Simulation summary

compound; space group; case; theory; remark; result; measured
R-3m Pt3Te4(0001) on P63/mmc V2AlC(0001); -; -; r2SCAN+rVV10; -; "separation work 2.57 J/m^2; minimum interfacial distance 2.53 Å; contact potential difference -0.17 eV"; -
triclinic Cd3B2O6; #2; neutral B-site vacancy (site 1 of 2), supercell of 44 atoms; r2SCAN+D3(BJ); -; "net spin magnetic moment per cell 1 μB; largest single-site spin moment (m_max) 0.325 μB"; -
AgAuN2O6; P2; at 8 GPa; PBEsol; -; atomic volume 11 A^3/atom; -
rhombohedral V3Mn2Ga2; #166; -; r2SCAN+SOC; -; "magnetocrystalline anisotropy K -0.47 MJ/m³; E_MAE -0.056 meV per magnetic atom"; -
monoclinic Pt3Au2Cu4; #12; (100) surface, 8.0 Å thin film; r2SCAN; -; vacuum work function 4.9 eV; -
B20 FeSi; -; dilute V impurity; r2SCAN; it replaces Fe; "ΔH_sol at saturation 0.58 eV; change in volume on solute incorporation 3.6 Å³ per solute atom; magnetic moment of the solute atom 0.9 μB"; -
monoclinic Mg6S5Te; #8; -; PBEsol; -; "lowest optical-branch frequency at the BZ center (negative for an imaginary mode) 45.06 cm-1; one-third of the trace of the high-frequency dielectric tensor 4.486; polarization-averaged long-wavelength refractive index 2.118"; -
tetragonal NbVIr2; #123; -; r2SCAN; -; max. atomic-sphere spin moment ms 1.36 μB; -
glassy SnO2–SiO2–In2O3 (62.6 mol% SnO2, 25.7 mol% SiO2, 11.7 mol% In2O3); -; -; r2SCAN+rVV10; a learned potential made the glass; "harmonic heat capacity at 100 K 0.169 J/(g K); harmonic heat capacity at 150 K 0.252 J/(g K); harmonic heat capacity at 200 K 0.318 J/(g K); harmonic heat capacity at 250 K 0.369 J/(g K); harmonic heat capacity at room temperature 0.408 J/(g K); harmonic heat capacity at 400 K 0.461 J/(g K)"; -
monoclinic Cs2CaThTe4; #10; -; r2SCAN+rVV10; -; "electron effective mass along [010] 0.39 m0; conduction-band effective mass along the [101] axis 0.61 m0; me* at 8° from [10−1] 3.6 m0"; -
tetragonal TaIr3In2; #123; -; r2SCAN; -; "ε1 at 633 nm -2.5; absorptive part ε2 of the complex permittivity for 633 nm light 17"; -
trigonal Ti4Al2ON; #164; -; r2SCAN; -; "n(Ti 3d) per atom summed over filled states 2.8; occupied Ti 3d band centre relative to EF -2.16 eV; n(Al 3p) per atom summed over filled states 2.3; occupied Al 3p band centre relative to EF -3.02 eV; n(O 2p) per atom summed over filled states 4.9; occupied O 2p band centre relative to EF -7.34 eV"; -
tetragonal V5S4; #87; -; r2SCAN; -; "max. atomic moment 1.36 μB; magnetisation μ0M 0.00 T; absolute spin polarisation at the Fermi level 0.00 %"; -
cubic Ti3Sn; #221; Au substitutional on Sn, sublattice concentration 1/8; r2SCAN+D3(BJ); -; D(E) averaged from about 0.4 eV below to about 0.4 eV above EF 1.312 states/eV per atom; -
tetragonal RbK2PtO4; #119; (100) surface, 12.7 Å thin film; r2SCAN; -; E_surf 0.6 J/m^2; -
hexagonal KLaS2; #194; -; BEEF-vdW; -; calculated Eg (direct) 3.016 eV; -
LaAlSe2; Pmn21; -; r2SCAN; -; atomic volume 25 A^3/atom; -
monoclinic Y3Ni3Al8; #12; -; r2SCAN; -; "unscreened intraband plasma energy 3.00 eV; minimum principal-axis bare plasma energy ħω_p,min 2.46 eV; lowest bulk plasmon energy 15.22 eV; plasmonic quality factor −ε1/ε2 at 633 nm 0.02; αs (opaque sample) 42 %; T_lum (film thickness 10 nm) 23 %"; -
triclinic Li5Mn6O12; #1; -; r2SCAN+U; -; conduction-band effective mass 5.70 m0; -
orthorhombic HfNb2Mo; #71; (101) surface; r2SCAN; -; vacuum work function 3.7 eV; -
Te2SO7; Pmn21; Nb on Te's site; DD-RSH-CAM; -; "(+/0) donor level above the valence band 3.69 eV; (+/0) donor level below the conduction band 2.62 eV; (0/3-) transition level above the valence band 4.49 eV; (0/3-) transition level below the conduction band 1.82 eV"; -
orthorhombic SrCaCdBiAs; #36; -; r2SCAN shifted to the HSE06 gap+SOC; -; "refractive index in the long-wavelength limit 3.39; optical dielectric constant 11.5; 589 nm refractive index 4.04; birefringence in the long-wavelength limit 0.155; Δn(589 nm) 0.229; direct absorption onset at α = 1 μm⁻¹ 0.83 eV"; -
orthorhombic BaAcBiO4; #74; -; r2SCAN; -; "energy above hull (E_hull) 128 meV atom⁻¹; cohesive energy Ec 5.25 eV per atom; density 7.25 g/cm^3; formation energy with SOC -2.433 eV per atom"; -
trigonal Cd2TeSe; #156; (10-12) surface, terminated by half a layer of Cd over Se, from the bulk band edges; HSE06; -; surface electron affinity 4.9 eV; -
trigonal CsKGe2P2; #156; -; PBEsol; -; conduction-band effective mass 0.42 m0; -
film of NiAl(110) on CrB-structured YSi(111); -; -; r2SCAN+rVV10; -; "ideal work of separation (W_sep) 2.33 J/m^2; work of adhesion Wad (at most 2γ_metal) 2.33 J/m^2; θc 80 degrees; interlayer distance at the interface 2.01 Å"; -
orthorhombic La4Bi2AsS; #74; -; r2SCAN+rVV10; -; occupied S 3p band centre relative to EF -4.34 eV; -
L10 NiFe; P4/mmm; -; PBEsol; -; "cell length a 2.468 Å; c-axis lattice parameter 3.533 Å; density 8.839 g/cm^3; average nearest-neighbour interatomic distance 2.468 Å; shortest Fe–X distance (X in the first shell) 2.468 Å; distance from Fe to its farthest first-shell neighbor 2.483 Å"; "a = 2.533, c = 3.582 Å (tetrataenite, tetraauricupride type, primitive tetragonal cell, Z=1); NiFe (tetrataenite, P4/mmm): density = 8.28 g/cm³"
tetragonal PdIn6; #123; -; LDA; doubtful: it includes the strain energy of another functional's geometry; formation energy -0.1 eV per atom; -
monoclinic YbZnF4; #14; -; r2SCAN; -; "free-carrier plasma frequency 0.06 eV; root-mean-square Fermi velocity 0.04 ×10⁵ m/s; bulk resistivity × electron mean free path 497 ×10⁻¹⁶ Ω m²; smallest principal plasma frequency 0.05 eV; largest principal plasma frequency 0.07 eV; ρ0λ along the best axis 429 ×10⁻¹⁶ Ω m²"; -
Pb(001) on LaAlO3(10−14) (rhombohedral perovskite structure); -; -; r2SCAN+rVV10; this method failed a lab check: a work of adhesion's change between two substrates; "ideal work of separation (W_sep) 0.48 J/m^2; work of adhesion Wad (at most 2γ_metal) 0.48 J/m^2; θc 88 degrees"; -
rhombohedral Sb2Te3; R-3m; -; HSE06; -; calculated min. direct gap 0.76 eV; -